1. Cu6TaNbSe8 (F-43m): HSE06 hybrid DFT ΔEf -0.67 eV atom⁻¹
2. SrGaSnH (#156): r²SCANh calculated energy band gap 1.10 eV
3. TlCrSnS4 (#10): r²SCAN+rVV10 (remark: or more) heaviest principal electron mass 50 m_e
4. wurtzite HgS (P63mc), (11-20) surface, 6.2 Å film: HSE06 hybrid DFT (remark: doubtful: the cells may differ in a second way, such as a distortion that only some of them made, so their differences needn't come from the stated change) valence band maximum below the vacuum level 6.45 eV; vs measured: HgS (phase not stated): surface ionisation energy 5.9 eV (photoelectric threshold)
5. A15 Cr3Ge: DFT-LDA ΔEf -0.18 eV atom⁻¹
6. SrPtAs (#194): DFT (PBEsol) D_calc 8.57 g/cm3, D(EF) 0.68 per eV per atom
7. RbNaFe2O4 (#5): DFT (PBE) D_calc 3.81 g/cm3, E_coh per atom 4.50 eV atom⁻¹
8. LiBH3 (#15): HSE06 hybrid DFT calculated energy band gap 6.00 eV
9. NiP2SnSe6 (#5), two-dimensional (2D) nanosheet, 2 layers thick: HSE03 magnetic moment 0.20 μB per atom
10. MgNi3Be2 (#123): r2SCAN meta-GGA D_calc 5.89 g/cm3, E_compound − E_competing phases 43 meV atom⁻¹, E_coh per atom 4.19 eV atom⁻¹, D(EF) 0.25 per eV per atom
11. rock-salt CsF, P = 3 GPa: GW (G₀W₀@PBE) calculated minimum direct energy gap 8.279 eV
12. Na3AlF6 (#146): r²SCAN+rVV10 frequency of the softest optical mode at the Brillouin-zone center 96 1/cm, highest phonon frequency at Γ with the non-analytical term correction 683 1/cm